First-principles data

At the r2SCAN+U level, Pb2V5O12 (P2/c) shows a splitting between the top valence band and the next same-spin band of 0.00 eV. At the r2SCAN+rVV10 level, cesium neptunium selenide (Cs₂NpSe₃) (C2/m) shows a splitting between the top valence band and the next same-spin band of 0.02 eV.